- wurtzite BeSe (P63mc): r²SCAN specific heat at constant volume at 298 K 0.449 J/(g K)
- vanadium trichloride (VCl$_3$) (P$\bar{1}$): r2SCAN+U+rVV10 specific heat at constant volume at 298 K 0.576 J/(g K)
- Ga$_3$AsTeSe$_2$ (Cm): r2SCAN+rVV10 specific heat at constant volume at 298 K 0.289 J/(g K)
- octalithium stannate (Li$_8$SnO$_6$) (R$\bar{3}$): r²SCAN specific heat at constant volume at 298 K 0.991 J/(g K)
- Ba6IrP2Br3 (C2/m): r2SCAN+rVV10 specific heat at constant volume at 298 K 0.222 J/(g K)
- hydrophilite (calcium dichloride): r2SCAN+rVV10 specific heat at constant volume at 298 K 0.635 J/(g K)
- Zn$_2$MnPd$_2$O$_8$ (C2/m): r²SCAN specific heat at constant volume at 298 K 0.455 J/(g K)
- Ga2SnTe (I-42d): r2SCAN+rVV10 specific heat at constant volume at 298 K 0.248 J/(g K)
- HgZnTe$_2$ (P$\bar{4}$m2): r2SCAN+rVV10 specific heat at constant volume at 298 K 0.186 J/(g K)
- RbNbO3 (P-1): r²SCAN specific heat at constant volume at 298 K 0.437 J/(g K)
- potassium pentavanadate (K$_3$V$_5$O$_{14}$) (P31m): r²SCAN specific heat at constant volume at 298 K 0.690 J/(g K)
- AgMg$_2$GaS$_4$ (I$\bar{4}$2m): r²SCAN specific heat at constant volume at 298 K 0.502 J/(g K)
- Na2CoSe2 (Ibam): r²SCAN specific heat at constant volume at 298 K 0.455 J/(g K)
- CuGaGeTe$_4$ (I$\bar{4}$): r2SCAN+rVV10 specific heat at constant volume at 298 K 0.234 J/(g K)
- LaYO2(O2) (Cm): r²SCAN specific heat at constant volume at 298 K 0.417 J/(g K)